Simulation summary

- VPd4Zn [P4/mmm]: DFT (r2SCAN) elastic constant (C11) 250 GPa, elastic constant (C12) 88.8 GPa, elastic constant (C13) 156 GPa, elastic constant (C33) 209 GPa, elastic constant (C44) 89.7 GPa, elastic constant (C66) 41.6 GPa
- Ti₅VRh₆ [#71]: DFT (r2SCAN) elastic constant (C44) 83.5 GPa, elastic constant (C55) 127 GPa, elastic constant (C66) 63.2 GPa
- C8H10BrNO [P-1]: r²SCAN+rVV10 elastic constant (C24) -6.5 GPa, elastic constant (C25) 2.5 GPa, elastic constant (C26) 6.3 GPa, elastic constant (C34) -10.4 GPa, elastic constant (C35) 2.0 GPa, elastic constant (C36) -4.8 GPa
- NaLi₃(NH₂)₄ [#82]: DFT (r2SCAN) elastic constant (C16) -1.3 GPa
- BiZnO₃ [#146]: DFT (r2SCAN) elastic constant (C11) 213 GPa, elastic constant (C12) 129 GPa, elastic constant (C13) 82.9 GPa, elastic constant (C33) 179 GPa, elastic constant (C44) 32.1 GPa, elastic constant (C14) 7.7 GPa
- ScCuSi₂ [#63]: DFT (r2SCAN) elastic constant (C44) 63.3 GPa, elastic constant (C55) 49.9 GPa, elastic constant (C66) 72.1 GPa
- Tl₂GeS₃ [#2]: r²SCAN+rVV10 elastic constant (C44) 13.1 GPa, elastic constant (C55) 8.2 GPa, elastic constant (C66) 3.1 GPa, elastic constant (C14) -1.2 GPa, elastic constant (C15) 1.3 GPa, elastic constant (C16) 0.5 GPa
- La₄RuIr₂ [#12]: DFT (r2SCAN) elastic constant (C46) -3.5 GPa
- Ba₄GaIr₂O₁₀ [#36]: DFT (r2SCAN) elastic constant (C11) 178 GPa, elastic constant (C12) 75.7 GPa, elastic constant (C13) 60.6 GPa, elastic constant (C22) 157 GPa, elastic constant (C23) 85.7 GPa, elastic constant (C33) 158 GPa
- Bi₁₂FeO₂₀ [#23]: r²SCAN+U and HSE06 elastic constant (C11) 116 GPa, elastic constant (C12) 26.7 GPa, elastic constant (C13) 30.6 GPa, elastic constant (C22) 131 GPa, elastic constant (C23) 28.8 GPa, elastic constant (C33) 127 GPa
- Ca₃(SeO₄)(TeO₃)₂ [#4]: DFT (r2SCAN) elastic constant (C46) -4.3 GPa
- CsCuBr3 [C2221]: r²SCAN+rVV10 elastic constant (C44) 10.5 GPa, elastic constant (C55) 9.7 GPa, elastic constant (C66) 12.7 GPa